HSE06 predicts that a (100)-oriented SrAgTeF surface in P4/nmm, no. 129 (10.7 Å thick) has an average nearest-neighbor distance ⟨dNN⟩ of 2.608 Å, a film thickness measured between the outermost atomic centers of 9.101 Å and a minimum interatomic distance of 2.333 Å. HSE06 gives a V_N center in cubic gallium mononitride a charge-state transition level (+2/+3) referenced to the VBM of 0.25 eV, a charge-state transition level (+2/+3) under the CBM of 2.75 eV, a charge-state transition level (+1/+2) referenced to the VBM of 0.36 eV, a charge-state transition level (+1/+2) under the CBM of 2.65 eV, a charge-state transition level (0/+1) referenced to the VBM of 2.98 eV and a charge-state transition level (0/+1) under the CBM of 0.03 eV. r2SCAN predicts that Ti4Ni5Cu in P4/mmm, no. 123 has an unscreened Drude plasma frequency ħω_p of 4.13 eV, a minimum Drude plasma frequency over polarization directions of 2.63 eV, a lowest plasmon energy of 14.99 eV, a solar absorptivity of the opaque material of 42 %, a luminous transmittance T_lum for a 10 nm thin film of 25 % and a width of the hyperbolic frequency range of 0.00 eV. r2SCAN gives TiCu4ZnGa2 in P4/mmm, no. 123 a mean atoms-in-molecules (AIM) basin volume for Ti of 10.3 Å3, a mean atoms-in-molecules (AIM) basin volume for Cu of 13.4 Å3, a mean atoms-in-molecules (AIM) basin volume for Zn of 11.9 Å3 and a mean atoms-in-molecules (AIM) basin volume for Ga of 14.5 Å3. r2SCAN+SOC predicts that conduction-band electrons in ScPSe2S2 in P-1, no. 2 has a thermopower S with 1e+18 carriers/cm³ at 300 K of -552 μV/K, a thermopower S with 1e+19 carriers/cm³ at 300 K of -355 μV/K, a thermopower S with 1e+20 carriers/cm³ at 300 K of -166 μV/K and a thermopower S with 1e+21 carriers/cm³ at 300 K of -35 μV/K. r2SCAN+rVV10 gives TlPbBr3 in R3c, no. 161 a density-of-states mass of conduction electrons of 3.9 m_0, a CB effective density of states at 300 K of 1.9e+20 cm^-3, an energy separation to the next conduction band of 0.00 eV, a valence-band hole effective mass of 0.59 m_0, a hole DOS mass mdh of 0.57 m_0 and an effective valence band density of states (300 K) of 1.1e+19 cm^-3. r2SCAN gives germanium(IV) oxide in C2, no. 5 an elastic modulus c44 of 17.5 GPa, an elastic modulus c55 of 20.3 GPa, an elastic modulus c66 of 12.6 GPa, an elastic modulus c15 of 0.0 GPa, an elastic modulus c25 of -9.0 GPa and an elastic modulus c35 of -3.4 GPa. r2SCAN shifted to the HSE06 gap predicts that La5CuTi2O7S5 in Pnma has a theoretical absorption edge offset above Eg of 0.15 eV, an E_onset (direct absorption, α = 10/μm) of 2.67 eV, an absorption coefficient at 589 nm from direct transitions of 0.00 per μm and an ideal solar cell efficiency η (thickness L = 0.5 μm, direct absorption) of 10.7 %. r2SCAN predicts that Sc6PtAs2Se3 in C2/m, no. 12 has a principal EFG component Vzz at the As site of -0.50 ×10²¹ V/m², an arsenic electric field gradient (EFG) asymmetry parameter of 0.03, an As quadrupolar coupling constant CQ (absolute value) of 3.78 MHz and a highest NQR transition frequency for As of 1.89 MHz. r2SCAN predicts that Ag2GeS3 in Cmc21, no. 36 has a bulk modulus B0 of 56 GPa. r2SCAN predicts that Bi(SeO3)Cl in P212121 has an ion-clamped dielectric constant of 4.08, a vibrational part of the static dielectric constant of 16.5, a RI of 2.02, a birefringence δ of 0.190, an electronic zero-frequency reflectivity R(0) of 0.114 and an electronic polarizability of 13.7 Å³ per formula unit. r2SCAN+U predicts that MgNiP2O7 in P-1, no. 2 has a principal EFG component Vzz at the Mg site of 1.76 ×10²¹ V/m², a magnesium electric field gradient (EFG) asymmetry parameter of 0.94, a Mg quadrupolar coupling constant CQ (absolute value) of 8.46 MHz, a highest NQR transition frequency for Mg of 2.26 MHz, a principal EFG component Vzz at the Ni site of 8.90 ×10²¹ V/m² and a nickel electric field gradient (EFG) asymmetry parameter of 0.58.